DFT results

Calculations on electrons in the conduction band of RhSeF [No. 156] with HSE06 + spin-orbit coupling yield a Seebeck coefficient at room temperature and a carrier concentration of 1e+18 cm⁻³ of -476 μV K⁻¹, a Seebeck coefficient at room temperature and a carrier concentration of 1e+19 cm⁻³ of -283 μV K⁻¹, a Seebeck coefficient at room temperature and a carrier concentration of 1e+20 cm⁻³ of -124 μV K⁻¹ and a Seebeck coefficient at room temperature and a carrier concentration of 1e+21 cm⁻³ of -47 μV K⁻¹.
With r²SCAN + spin-orbit coupling, we obtain for p-type carriers in C$_{6}$H$_{12}$Cl$_{2}$GeSe$_{2}$ [No. 36] a Seebeck coefficient at room temperature and a carrier concentration of 1e+18 cm⁻³ of 663 μV K⁻¹, a Seebeck coefficient at room temperature and a carrier concentration of 1e+19 cm⁻³ of 465 μV K⁻¹, a Seebeck coefficient at room temperature and a carrier concentration of 1e+20 cm⁻³ of 268 μV K⁻¹ and a Seebeck coefficient at room temperature and a carrier concentration of 1e+21 cm⁻³ of 71 μV K⁻¹.
Calculations on electrons in the conduction band of RbZn(HSeO$_{3}$)$_{2}$Cl [No. 13] with HSE06 + spin-orbit coupling yield a Seebeck coefficient at room temperature and a carrier concentration of 1e+18 cm⁻³ of -516 μV K⁻¹, a Seebeck coefficient at room temperature and a carrier concentration of 1e+19 cm⁻³ of -320 μV K⁻¹, a Seebeck coefficient at room temperature and a carrier concentration of 1e+20 cm⁻³ of -139 μV K⁻¹ and a Seebeck coefficient at room temperature and a carrier concentration of 1e+21 cm⁻³ of -33 μV K⁻¹.
Calculations on electrons in the conduction band of Cu$_{2}$CdSiTe$_{2}$Se$_{2}$ [No. 42] with r²SCAN + spin-orbit coupling (remark: The undoped crystal's own electrons and holes change the coefficient by 10 μV/K or more up to 10¹⁹ per cm³ at 900 K, and the second set's often at heavier doping and lower temperature too. Those values hang on the gap, and on giving electrons and holes the same relaxation time. r2SCAN usually makes a gap too narrow. HSE06 gives these bands a gap of 1.08 eV) yield a Seebeck coefficient at room temperature and a carrier concentration of 1e+18 cm⁻³ of -302 μV K⁻¹, a Seebeck coefficient at room temperature and a carrier concentration of 1e+19 cm⁻³ of -144 μV K⁻¹ and a Seebeck coefficient at room temperature and a carrier concentration of 1e+20 cm⁻³ of -47 μV K⁻¹.
Calculations on electrons in the conduction band of Lu(OH)$_{2}$Cl [No. 11] with HSE06 + spin-orbit coupling yield a Seebeck coefficient at room temperature and a carrier concentration of 1e+18 cm⁻³ of -489 μV K⁻¹, a Seebeck coefficient at room temperature and a carrier concentration of 1e+19 cm⁻³ of -294 μV K⁻¹, a Seebeck coefficient at room temperature and a carrier concentration of 1e+20 cm⁻³ of -122 μV K⁻¹ and a Seebeck coefficient at room temperature and a carrier concentration of 1e+21 cm⁻³ of -40 μV K⁻¹.
With r²SCAN + spin-orbit coupling, we obtain for p-type carriers in stannite Cu$_{2}$CdGeTe$_{4}$ (remark: The undoped crystal's own electrons and holes change the coefficient by 10 μV/K or more up to 10¹⁹ per cm³ at 300 K, up to 10²⁰ at 600 K and up to 10²⁰ at 900 K, and the second set's often at heavier doping and lower temperature too. Those values, of which some even have their sign reversed, hang on the gap, and on giving electrons and holes the same relaxation time. r2SCAN usually makes a gap too narrow. HSE06 gives these bands a gap of 0.48 eV) a Seebeck coefficient at room temperature and a carrier concentration of 1e+18 cm⁻³ of -31 μV K⁻¹, a Seebeck coefficient at room temperature and a carrier concentration of 1e+19 cm⁻³ of 95 μV K⁻¹, a Seebeck coefficient at room temperature and a carrier concentration of 1e+20 cm⁻³ of 85 μV K⁻¹ and a Seebeck coefficient at room temperature and a carrier concentration of 1e+21 cm⁻³ of 33 μV K⁻¹.
With r²SCAN + spin-orbit coupling, we obtain for electrons in the conduction band of SrGeOSe$_{2}$ [No. 19] a Seebeck coefficient at room temperature and a carrier concentration of 1e+18 cm⁻³ of -367 μV K⁻¹, a Seebeck coefficient at room temperature and a carrier concentration of 1e+19 cm⁻³ of -181 μV K⁻¹, a Seebeck coefficient at room temperature and a carrier concentration of 1e+20 cm⁻³ of -55 μV K⁻¹ and a Seebeck coefficient at room temperature and a carrier concentration of 1e+21 cm⁻³ of -53 μV K⁻¹.
Calculations on electrons in MgCrO4 [C2/m] with HSE06 + spin-orbit coupling (remark: The electrons are so heavy that they may hop rather than move in bands, which the calculation assumes) yield a Seebeck coefficient at room temperature and a carrier concentration of 1e+18 cm⁻³ of -722 μV K⁻¹, a Seebeck coefficient at room temperature and a carrier concentration of 1e+19 cm⁻³ of -524 μV K⁻¹, a Seebeck coefficient at room temperature and a carrier concentration of 1e+20 cm⁻³ of -329 μV K⁻¹ and a Seebeck coefficient at room temperature and a carrier concentration of 1e+21 cm⁻³ of -148 μV K⁻¹.